a learned potential, harmonic, at constant volume, without any electrons' part, on a structure that the potential relaxed and DFT didn't predicts that Be12Sb4O21 (No. 1) has a harmonic phonon heat capacity at 298 K calculated with a machine-learned potential of 536 J/(mol K).
PBEsol+DMFT predicts that RhCo6Pt intermetallic (No. 123) has a linear specific heat coefficient γ of 95.92 mJ/(mol K²).
PBEsol+DMFT predicts that Ir2NiAu2 intermetallic (No. 166) has a linear specific heat coefficient γ of 14.975 mJ/(mol K²).
r²SCAN+rVV10 gives amorphous Si60C40 (at.%, ρ = 2.417 g/cm³) (remark: a learned potential made the glass) a vibrational entropy at room temperature of 1.59 k_B per atom and a zero-point vibrational energy of 88.0 meV atom⁻¹.